Simulation summary

We ran BSE on r2SCAN on LaZnPO (P4/nmm, tetragonal) and found that its X-ray linear dichroism (XLD) at the phosphorus K edge is 0.12 Mb and its BSE depth of the lowest-energy P K-edge XAS peak below the CBM is -1.2 eV.